We ran r²SCAN + SOC on holes in monoclinic IrSnS [P2_1/c] (remark: The undoped crystal's own electrons and holes change the coefficient by 10 μV/K or more up to 10¹⁹ per cm³ at 600 K and up to 10¹⁹ at 900 K, and the second set's often at heavier doping and lower temperature too. Those values hang on the gap, and on giving electrons and holes the same relaxation time. r2SCAN usually makes a gap too narrow. HSE06 gives these bands a gap of 0.70 eV) and found that its absolute Seebeck coefficient S(T = 300 K) at doping level N = 1e+18 cm⁻³ is 398 uV/K, its absolute Seebeck coefficient S(T = 300 K) at doping level N = 1e+19 cm⁻³ is 210 uV/K, its absolute Seebeck coefficient S(T = 300 K) at doping level N = 1e+20 cm⁻³ is 74 uV/K and its absolute Seebeck coefficient S(T = 300 K) at doping level N = 1e+21 cm⁻³ is 27 uV/K.
When trigonal Cs3Sb2Br9 [P-3m1] is calculated with r²SCAN+rVV10, the n-type DOS effective mass is 0.90 mₑ, the effective density of states in the conduction band at 300 K is 2.1e+19 cm⁻³, the spacing of the two lowest CBs is 0.17 eV, the hole mass is 0.89 mₑ, the valence band DOS mass is 1.8 mₑ and the valence band effective density of states N_v at 300 K is 6.1e+19 cm⁻³.
When P-4m2 Ga2AsP(100) [zincblende (110)] on F-43m copper(I) bromide (110) is calculated with DFT-HSE06 (remark: not checked against measurements), the VBM of Ga2AsP relative to CuBr is 0.28 eV and the CBM of Ga2AsP relative to CuBr is -0.13 eV.
We ran DFT-r2SCAN on rhombohedral ordered MnCo2Ga0.75Al0.25 [R-3m] and found that its Mn 3d PDOS per atom integrated over occupied states is 5.7, its band center ε_3d − E_F of occupied Mn states is -2.39 eV, its Co 3d PDOS per atom integrated over occupied states is 7.9, its band center ε_3d − E_F of occupied Co states is -1.90 eV, its Ga 4s PDOS per atom integrated over occupied states is 1.3 and its band center ε_4s − E_F of occupied Ga states is -7.61 eV.
We ran DFT-r2SCAN on Mg2Pd5Ag [Pbam] and found that its average interband ε₂ between 800 and 2500 nm is 25.
We ran DFT-r2SCAN on monoclinic CaB2S3O13 [P2_1/m] and found that its modulus of rigidity is 32.1 GPa, its tensile modulus is 77.4 GPa, its transverse contraction ratio is 0.21, its calculated density is 2.83 g/cm³, its modulus of hydrostatic compression is 38.8 GPa and its elastic anisotropy index Aᵁ is 1.5.
When rhombohedral ZrPuAs2 [R-3m] is calculated with DFT-r2SCAN, the C_abs/V of a small sphere in water (400–700 nm) is 16 μm²/μm³ and the C_abs/V of a small sphere in water (700–1350 nm) is 6.1 μm²/μm³.
When rhombohedral HoTlTe2 [R-3m] is calculated with r²SCAN+rVV10, the maximum phonon frequency is 161 1/cm, the highest Γ-point LO phonon wavenumber is 161 1/cm, the average phonon frequency is 82 1/cm, the Debye characteristic temperature from the first moment of the phonon spectrum is 157 K, the largest frequency gap in the phonon band structure is 0 1/cm and the vibrational zero-point energy is 15.3 meV atom⁻¹.
We ran r²SCAN+rVV10 on triclinic C8H11CdN9O10 [P-1] and found that its NN N–H separation is 1.01 Å, its NN C–H separation is 1.08 Å, its NN O–N separation is 1.23 Å, its NN C–O separation is 1.24 Å, its first-neighbor distance r(C–C) is 1.37 Å and its NN Cd–O separation is 2.34 Å.
We ran DFT-r2SCAN on monoclinic Na5P3O10 [C2/c] and found that its elastic constant C11 is 77.1 GPa, its elastic constant C12 is 37.8 GPa, its elastic constant C13 is 30.7 GPa, its elastic constant C22 is 76.7 GPa, its elastic constant C23 is 22.2 GPa and its elastic constant C33 is 109 GPa.
When trigonal ScTlGeBr6 [P312] is calculated with r²SCAN+rVV10 shifted to the HSE06 gap, the direct absorption edge (α = 1 μm⁻¹) is 3.62 eV, the calculated offset of the absorption onset above the band gap is 0.15 eV, the direct absorption edge (α = 10 μm⁻¹) is 3.69 eV, the coefficient of direct absorption for 589 nm light is 0.00 per μm and the theoretical maximum power conversion efficiency of a 0.5 μm thick solar cell from direct absorption is 0.8 %.
We ran DFT-PBEsol on tetragonal ordered AlP0.75As0.25 [P-4m2] (-0.8% uniaxial strain along [100]) and found that its frequency of the lowest Γ-point optical mode (negative values denote imaginary frequencies) is 91.03 1/cm, its directionally averaged lattice thermal conductivity κ_L at 300 K is 41.23 W/mK, its lattice thermal conductivity perpendicular to the c axis at 300 K is 46.27 W/mK, its κ_ph ∥ c at 300 K is 31.14 W/mK and its κ_l,avg (300 K, no isotope scattering) is 41.23 W/mK.
We ran r²SCAN+rVV10 on tin zinc oxide glass (Sn0.56Zn0.44O1.56) (remark: a learned potential made the glass) and found that its mass density (ρ) is 6.34 g/cm³.
When orthorhombic C3H6KO7P [P2_12_12_1] is calculated with r²SCAN+rVV10, the ⟨V_Bader⟩(K) is 20.1 Å3, the ⟨V_Bader⟩(H) is 3.6 Å3, the ⟨V_Bader⟩(C) is 6.2 Å3, the ⟨V_Bader⟩(P) is 2.9 Å3 and the ⟨V_Bader⟩(O) is 17.1 Å3.
When orthorhombic HfGe2 [Cmcm] is calculated with DFT-r2SCAN (remark: without LO-TO splitting), the ω_max(Γ) is 240 1/cm.
When tetragonal GaCu2BS4 [I-4] is calculated with DFT-HSE06, the calculated band gap is 3.10 eV.
When a film of bismuth(0001) on lithium chloride (001) is calculated with r²SCAN+rVV10 (remark: this method failed a lab check: a work of adhesion's change between two substrates), the reversible work per unit area to separate the interface into two free surfaces is 0.22 J m⁻² and the W_ad (capped at 2γ_metal) is 0.22 J m⁻².
We ran DFT-r2SCAN on orthorhombic PuBaRb2O5 [Immm] and found that its electron band mass is 7.10 mₑ.
We ran r²SCAN+U on rhombohedral NbFeNi2O6 [R3] and found that its m_e* (∥ ab) is 43 mₑ.
When tetragonal ordered Ta0.5Nb0.5Co2Al [P4/mmm] is calculated with OFR2, the formation energy per atom is -0.50 eV atom⁻¹.
When Ti4AsInN2 [P-6m2] is calculated with DFT-r2SCAN, the average DOS within approximately ±0.2 eV of the Fermi level is 0.472 states/eV per atom.
We ran DFT-HSE06 on a hydrogen interstitial defect next to fluorine replacing oxygen (H_i–F_O) in wurtzite BeO and found that its metastable (2-/1-) double acceptor level above the valence band is 8.01 eV, its metastable (2-/1-) double acceptor level below the conduction band is 1.57 eV, its metastable (3-/2-) triple acceptor level above the valence band is 9.52 eV and its metastable (3-/2-) triple acceptor level below the conduction band is 0.05 eV.
We ran DFT-r2SCAN on tetragonal CuNi9Sb2 [P4/mmm] and found that its logarithmic derivative of the magnetic moment with respect to volume is 2.05 and its modulus of hydrostatic compression is 190 GPa.
When rhombohedral TlLi3F6 [R3] (gap: G0W0) is calculated with G0W0@r²SCAN, the calculated G0W0 direct quasiparticle gap is 7.02 eV.
We ran DFT-r2SCAN on tetragonal CrMo2Si [P4_2/mmc] (remark: The state that began with all its spins parallel has lost its moments, and lies 177 meV per spin above this order in r2SCAN, which is far less than parallel spins do in the model. So its spins don't follow the model, and none of these values can be relied on) and found that its ⟨μ_spin(Cr)⟩ including induced moments is 1.74 Bohr magnetons.
We ran r²SCAN+rVV10 on orthorhombic C4H8AgNO2S [P2_12_12_1] and found that its Ag-site V_zz is -17.9 ×10²¹ V/m², its asymmetry parameter of the electric field gradient at Ag is 0.34, its N-site V_zz is -6.02 ×10²¹ V/m², its asymmetry parameter of the electric field gradient at N is 0.50, its N quadrupolar coupling magnitude is 2.98 MHz and its max. NQR freq. (N) is 2.61 MHz.
When cubic CuPtSc2 [Fm-3m] is calculated with DFT-r2SCAN, the modulus of rigidity is 45.7 GPa, the tensile modulus is 122 GPa, the transverse contraction ratio is 0.34, the calculated density is 8.36 g/cm³, the modulus of hydrostatic compression is 124 GPa and the elastic anisotropy index Aᵁ is 0.22.
When monoclinic Nb2ZrCa3N6 [C2/m] is calculated with DFT-r2SCAN, the elastic constant C11 is 402 GPa, the elastic constant C12 is 94.4 GPa, the elastic constant C13 is 95.6 GPa, the elastic constant C22 is 403 GPa, the elastic constant C23 is 96.4 GPa and the elastic constant C33 is 376 GPa.
We ran DFT-r2SCAN on tetragonal Ir3Ni [I4/mmm] and found that its logarithmic derivative of the magnetic moment with respect to volume is 3.30 and its modulus of hydrostatic compression is 328 GPa.
We ran r²SCAN with HSE06 band edges on As on Ta's site in Ta3N5 [Cmcm] (site 8f at 0 0.13 0.56, in equilibrium with the phases into which the crystal would decompose) (remark: further charges may be stable) and found that its defect formation energy of the +4 charge state for E_F at the valence band edge is 1.38 eV, its defect formation energy of the +3 charge state for E_F at the valence band edge is 2.14 eV, its defect formation energy of the +2 charge state for E_F at the valence band edge is 3.53 eV, its defect formation energy of the 0 charge state for E_F at the valence band edge is 4.13 eV, its defect formation energy of the -1 charge state for E_F at the valence band edge is 6.04 eV and its defect formation energy of the -2 charge state for E_F at the valence band edge is 7.74 eV.
We ran DFT-r2SCAN on cubic Al2Y6C [Fm-3m] (on the lattice of Y6Al2O) and found that its average DOS within approximately ±0.2 eV of the Fermi level is 0.631 states/eV per atom.
We ran DFT-r2SCAN on cubic Pa3As4 [I-43d] and found that its PDOS(E_F) of protactinium 6d orbitals per eV per atom of Pa is 0.38, its PDOS(E_F) of protactinium 5f orbitals per eV per atom of Pa is 2.58, its PDOS(E_F) of arsenic 4s orbitals per eV per atom of As is 0.002 and its PDOS(E_F) of arsenic 4p orbitals per eV per atom of As is 0.038.